First-principles data

When the (1 1 0) surface plane of tetragonal Ir$_{4}$Co (No. 87) (d$_{slab}$ = 12.6 Å) is calculated with r2SCAN, the DOS within ~0.2 eV of E$_{F}$ is 1.027 states/eV per atom, the spin polarization near the Fermi level is -25.86 % and the largest single-site spin moment (m$_{max}$) is 1.896 Bohr magnetons.

We ran HSE12s on Ag substituting for Cu in Hf3Cu2Al7 (C2/m) (1 in 6) and found that its DOS within ~0.4 eV of E$_{F}$ is 0.300 states/eV per atom.

When a chlorine-on-selenium substitution in tetragonal Sc$_{5}$CSe$_{4}$ (No. 87) (1-in-12 replacement) is calculated with r²SCAN-L, the DOS within ~0.4 eV of E$_{F}$ is 0.508 states/eV per atom.

We ran r2SCAN on Ti2KF6 (Fm-3m) and found that its minimum ħω_p over polarizations is 2.16 eV, its intermediate-to-maximum principal plasma frequency ratio is 1, its integrated solar absorptance A$_{sol}$ of an optically flat surface is 60 %, its daylight transmittance at a film thickness of 10 nm is 99 %, its −ε′/ε″ (633 nm) is 0.00 and its reflectivity at 633 nm is 1 %.

When ThCr2Si2-type BaCo$_{2}$As$_{2}$ is calculated with r2SCAN, the average volume per atom is 19.8 Å3/atom.

When tetragonal Ba$_{4}$Zr$_{3}$O$_{10}$ (No. 139) is calculated with r2SCAN, the optical dielectric constant is 4.33, the phonon contribution to the static permittivity is 36.5, the refraction index is 2.08, the birefringence is 0.009, the below-bandgap Fresnel reflectance is 0.123 and the electronic polarisability is 33.6 Å³ per formula unit.

We ran r²SCAN+rVV10 on triclinic Rb$_{2}$Sb$_{2}$Se$_{3}$S (No. 1) and found that its elastic constant C$_{11}$ is 29.0 GPa, its elastic constant C$_{12}$ is 7.0 GPa, its elastic constant C$_{13}$ is 8.4 GPa, its elastic constant C$_{22}$ is 29.6 GPa, its elastic constant C$_{23}$ is 9.6 GPa and its elastic constant C$_{33}$ is 54.2 GPa.

We ran r2SCAN on the (2$\bar{1}$$\bar{1}$1) surface plane of trigonal Mn$_{3}$CrTe$_{6}$ (No. 163) and found that its surface energy is 0.39 J/m².

We ran r²SCAN+rVV10 on the (0001) surface plane of hexagonal InTaS$_{2}$ (No. 187) and found that its work function is 3.69 eV.

We ran r2SCAN on a bismuth-on-lead substitution (site 1 of 2) in rhombohedral Pb$_{2}$ZrNbO$_{6}$ (No. 160) (1-in-8 replacement) and found that its lattice constant a is 5.859 Å, its unit cell dimension c is 14.19 Å, its avg. dopant–NN distance (3 neighbors) is 3.003 Å and its change in average atomic volume is -0.121 %.

We ran r2SCAN on trigonal CsPbTlCl$_{6}$ (No. 149) ((11$\bar{2}$0)-plane biaxial strain: -1%) (remark: without LO-TO splitting) and found that its highest Γ-point phonon frequency is 241 cm^-1.

When the (0001) surface of hexagonal ZnIn2S4 (P-3m1) (ending in S over In) is calculated with r²SCAN+rVV10, the perpendicular relaxation of the outermost sulfur atoms away from the slab's central plane is 0.01 Å.